First-principles data

Formula; Space group; Functional; Net moment per formula unit [μB]
NiTi13O28; C2/m; r2SCAN+U; 0.00
Ra2NiBr6; P2_1/c; r2SCAN+U+rVV10; 0.00